Computed values

r2SCAN meta-GGA predicts that GeSiO4 (No. 152) has a nearest-neighbour bond length d(Si–O) of 1.62 Å and a nearest-neighbour bond length d(Ge–O) of 1.73 Å.
r2SCAN meta-GGA predicts that Ba3GeO5 (No. 130) has a nearest-neighbour bond length d(Ge–O) of 1.76 Å and a nearest-neighbour bond length d(Ba–O) of 2.62 Å.
r2SCAN meta-GGA gives Sr5In2 (Ibam) a nearest-neighbour bond length d(Sr–In) of 3.40 Å.
r²SCAN+U predicts that the copper zinc chromium oxide Cu3ZnCr4O12 (No. 204) has a nearest-neighbour bond length d(Cu–O) of 1.87 Å, a nearest-neighbour bond length d(Cr–O) of 1.93 Å and a nearest-neighbour bond length d(Zn–O) of 2.54 Å.
r2SCAN meta-GGA gives Sr3Ag4Au4 intermetallic (No. 71) a nearest-neighbour bond length d(Ag–Au) of 2.70 Å and a nearest-neighbour bond length d(Sr–Au) of 3.28 Å.
r²SCAN+rVV10 gives C9H12CuN2O7 (P-1) a nearest-neighbour bond length d(H–O) of 0.98 Å, a nearest-neighbour bond length d(N–H) of 1.02 Å, a nearest-neighbour bond length d(H–C) of 1.08 Å, a nearest-neighbour bond length d(C–O) of 1.25 Å, a nearest-neighbour bond length d(N–C) of 1.31 Å and a nearest-neighbour bond length d(Cu–O) of 1.92 Å.
r2SCAN meta-GGA gives Sc2MgAl intermetallic (No. 123) a nearest-neighbour bond length d(Sc–Al) of 3.01 Å and a nearest-neighbour bond length d(Sc–Mg) of 3.01 Å.
r2SCAN meta-GGA gives Sn3O(PO4)3 (No. 11) a nearest-neighbour bond length d(P–O) of 1.50 Å and a nearest-neighbour bond length d(Sn–O) of 1.99 Å.
r2SCAN meta-GGA gives the yttrium copper phosphide YCu2P2 (No. 164) a nearest-neighbour bond length d(Cu–P) of 2.33 Å and a nearest-neighbour bond length d(Y–P) of 2.82 Å.
r²SCAN+U+rVV10 gives the silver manganese gold bromide Ag2MnAuBr6 (No. 146) a nearest-neighbour bond length d(Au–Br) of 2.54 Å, a nearest-neighbour bond length d(Ag–Br) of 2.60 Å and a nearest-neighbour bond length d(Mn–Br) of 2.63 Å.
r²SCAN+rVV10 gives Ca3Au2Bi3 intermetallic (No. 63) a nearest-neighbour bond length d(Au–Bi) of 2.85 Å and a nearest-neighbour bond length d(Ca–Au) of 3.16 Å.
r²SCAN+rVV10 gives C10H8CuN2O6PV (P-1) a nearest-neighbour bond length d(H–C) of 1.08 Å, a nearest-neighbour bond length d(N–C) of 1.33 Å, a nearest-neighbour bond length d(P–O) of 1.51 Å, a nearest-neighbour bond length d(V–O) of 1.61 Å and a nearest-neighbour bond length d(Cu–O) of 1.93 Å.
r²SCAN+U predicts that the radium samarium manganese oxide RaSm2Mn2O7 (No. 139) has a nearest-neighbour bond length d(Mn–O) of 1.97 Å, a nearest-neighbour bond length d(Sm–O) of 2.23 Å and a nearest-neighbour bond length d(Ra–O) of 2.78 Å.
r²SCAN+U+rVV10 predicts that CdCl2-type NiI2 (R-3m) has a nearest-neighbour bond length d(Ni–I) of 2.76 Å.
r²SCAN+U gives the potassium cobalt oxide K5Co2O6 (No. 15) a nearest-neighbour bond length d(Co–O) of 1.76 Å and a nearest-neighbour bond length d(K–O) of 2.58 Å.
r2SCAN meta-GGA gives Cs3Sr2PuO6 (C2/m) a nearest-neighbour bond length d(Pu–O) of 2.17 Å, a nearest-neighbour bond length d(Sr–O) of 2.56 Å and a nearest-neighbour bond length d(Cs–O) of 3.00 Å.